DFT results

Task: estimate the HSE12s result for the MnAl6Si2 (10-10) surface (space group P-62m) (5.9 Å slab).
Answer: theoretical energy band gap 0.00 eV